Simulation summary

| compound | symmetry | method | remark | result |
|---|---|---|---|---|
| B2Ba3S6 | C2/c, no. 15 | r²SCAN | - | total spin moment per formula unit 0.00 μB |
| CoMn4Ni4Pt | P4/m, no. 83 | r²SCAN | not the ground state; doubtful: the run may have ended in a false, metastable or unconverged electronic or spin state | total spin moment 19.03 μB/formula unit |
| Al2GeTe4 | R-3m, no. 166 | r2SCAN+rVV10 | - | total magnetization per formula unit 0.00 μ_B |
| GaTaN2 | P63/mmc | r²SCAN | - | total magnetic moment 0.00 μB per formula unit |
| chromatite (calcium chromate) | - | GGA-PBE | - | magnetic moment per formula unit 0.00 μB |
| Ta2Ni3Ge | P63/mmc | r²SCAN | - | total spin moment 3.0 μB per formula unit |
| Mn2Ni9Pt | Cmmm, no. 65 | GGA-PBEsol | another spin order may be lower | total magnetic moment 11.28 μB per formula unit |
| MnPt3 | P4/mmm, no. 123 | AM05 | - | total magnetization per formula unit 0.00 μ_B |
| niobium triselenide | P21/m, no. 11 | SCAN | - | net magnetic moment 0.00 μB per formula unit |
| AgCuFeO2 | Pnma | PBE+U | - | magnetic moment 0.00 μB per formula unit |
| Ni3Ta | P21/m, no. 11 | r2SCAN-L | - | magnetic moment 0.00 μB per formula unit |
| AsLa2LiO6 | C2, no. 5 | r²SCAN | - | magnetic moment 0.00 μB per formula unit |
| Cr2SbTe | P-6m2 | HSEsol | another spin order may be lower | total magnetic moment per formula unit 6.97 μB |
| FeRu | Pm-3m, no. 221 | WC | other calculations of this phase find no net moment | total magnetization per formula unit 2.97 μ_B |
| CaFe2Si2 | Fmmm, no. 69 | AM05+U | another spin order may be lower | net moment 1.26 μB/formula unit |
| CaIr2Ti2 | I4/mmm, no. 139 | r2SCAN+rVV10 | - | total magnetic moment 0.00 μB per formula unit |
| Co2Ga2Sr | I4/mmm, no. 139 | r²SCAN | - | total magnetic moment 0.00 μB per formula unit |
| InNa3S4Si | P21, no. 4 | r²SCAN | - | total spin moment 0.00 μB per formula unit |
| Bi2O6Sr | P-31m, no. 162 | r2SCAN+rVV10 | - | net moment per formula unit 0.00 μB |
| F12Fr2Mo3Tl | R-3m, no. 166 | r2SCAN+U | - | total magnetic moment 3.00 μB per formula unit |
| Ba3Sb2O6 | P-1 | HSE06 | - | magnetic moment per formula unit 0.00 μB |
| Pu2Se6TiTl3 | C2/m, no. 12 | r2SCAN+rVV10 | - | magnetic moment per formula unit 0.00 μB |
| FeLiO4Rb2 | Cmc21, no. 36 | r2SCAN+U | - | net magnetic moment 3.00 μB per formula unit |
| Co2MnPt | Pmm2, no. 25 | GGA-PBE | another spin order may be lower | net moment 6.69 μB/formula unit |
| rhombohedral iron trifluoride | R-3c, no. 167 | r2SCANh | - | magnetic moment 0.00 μB per formula unit |
| La2RuC | Immm | r2SCAN+rVV10 | - | magnetic moment 0.00 μB per formula unit |
| LuN2W | P63/mmc, no. 194 | r²SCAN | - | net magnetic moment 0.00 μB per formula unit |
| BrOTl | Pmmn, no. 59 | r2SCAN+rVV10 | - | total magnetic moment 0.00 μB per formula unit |
| CuF8Mg2 | C2/m, no. 12 | LDA+U | another spin order may be lower | net moment per formula unit 1.00 μB |
| AgBaSe3Y | Cmcm, no. 63 | r²SCAN | - | magnetic moment 0.00 μB/formula unit |
| Te2Zr3 | I4/mmm, no. 139 | r²SCAN | - | net magnetic moment 0.00 μB/formula unit |
| CaCuP2O7 | P21/c | r2SCAN+U | in its own antiferromagnetic order | magnetic moment 0.00 μB per formula unit |